DFT results

Calculations on Y2Ni4Ge3Sb [P-4m2] with r2SCAN yield a density of states at the Fermi energy including spin-orbit interaction of 0.49 per eV per atom.
With r2SCAN, we obtain for TaNi4Ir [F-43m] a density of states at the Fermi energy including spin-orbit interaction of 0.66 per eV per atom and an E_coh with spin-orbit coupling of 5.68 eV atom⁻¹.
Calculations on BaCuBi [P-6m2] with r²SCAN+rVV10 yield a density of states at the Fermi energy including spin-orbit interaction of 0.14 per eV per atom.
With r2SCAN, we obtain for Ca2Rh4AuSb3 [P-4m2] a density of states at the Fermi energy including spin-orbit interaction of 0.57 per eV per atom.
With r²SCAN+rVV10, we obtain for BiPd2Te3 [P-3m1] a density of states at the Fermi energy including spin-orbit interaction of 0.46 per eV per atom.
With r2SCAN, we obtain for TiMn2Pt8 [C2/m] a density of states at the Fermi energy including spin-orbit interaction of 0.73 per eV per atom and an E_coh with spin-orbit coupling of 5.35 eV atom⁻¹.
With r2SCAN, we obtain for LaPt5Ga2 [Immm] a density of states at the Fermi energy including spin-orbit interaction of 0.42 per eV per atom.
Calculations on Ni4Pd2Pt [Cmmm] with r2SCAN yield a density of states at the Fermi energy including spin-orbit interaction of 0.88 per eV per atom.
With r2SCAN, we obtain for IrCu2 [P-3m1] a density of states at the Fermi energy including spin-orbit interaction of 0.79 per eV per atom and an E_coh with spin-orbit coupling of 4.68 eV atom⁻¹.
Calculations on Sr2NiPt3Ge4 [P-4m2] with r2SCAN yield a density of states at the Fermi energy including spin-orbit interaction of 0.47 per eV per atom.
Calculations on LiY2Os [Fm-3m] with r2SCAN yield a density of states at the Fermi energy including spin-orbit interaction of 0.68 per eV per atom and an E_coh with spin-orbit coupling of 4.57 eV atom⁻¹.
With r2SCAN, we obtain for Y2IrZn [P21/m] a density of states at the Fermi energy including spin-orbit interaction of 0.74 per eV per atom and an E_coh with spin-orbit coupling of 4.69 eV atom⁻¹.
With r2SCAN, we obtain for V4WRu3 [Pmmm] a density of states at the Fermi energy including spin-orbit interaction of 0.92 per eV per atom and an E_coh with spin-orbit coupling of 5.84 eV atom⁻¹.
Calculations on Pd2Ag4Au3 [C2/m] with r2SCAN yield a density of states at the Fermi energy including spin-orbit interaction of 0.28 per eV per atom.
Calculations on Sr2Au2Ga [C2/c] with r2SCAN yield a density of states at the Fermi energy including spin-orbit interaction of 0.62 per eV per atom.
With r2SCAN, we obtain for VPd2Pt [P21/m] a density of states at the Fermi energy including spin-orbit interaction of 0.70 per eV per atom.
Calculations on Ba2Au2In [C2/c] with r2SCAN yield a density of states at the Fermi energy including spin-orbit interaction of 0.61 per eV per atom.
With r2SCAN, we obtain for Ta3Ru4Zn [Pmmm] a density of states at the Fermi energy including spin-orbit interaction of 0.38 per eV per atom and an E_coh with spin-orbit coupling of 6.49 eV atom⁻¹.
Calculations on W5RuPt4 [P4/mmm] with r2SCAN yield a density of states at the Fermi energy including spin-orbit interaction of 0.56 per eV per atom and an E_coh with spin-orbit coupling of 6.60 eV atom⁻¹.
With r²SCAN+rVV10, we obtain for NiNTe [P21/c] a density of states at the Fermi energy including spin-orbit interaction of 0.46 per eV per atom.
With r2SCAN, we obtain for BaCu4Sb2 [R-3m] a density of states at the Fermi energy including spin-orbit interaction of 0.34 per eV per atom.
With r2SCAN, we obtain for Ti2Sn [P63/mmc] a density of states at the Fermi energy including spin-orbit interaction of 0.26 per eV per atom.
Calculations on TaCoRhIr [Pmmm] with r2SCAN yield a density of states at the Fermi energy including spin-orbit interaction of 0.46 per eV per atom and an E_coh with spin-orbit coupling of 6.46 eV atom⁻¹.
With r2SCAN, we obtain for CaLa2Ir [R-3m] a density of states at the Fermi energy including spin-orbit interaction of 0.94 per eV per atom and an E_coh with spin-orbit coupling of 4.50 eV atom⁻¹.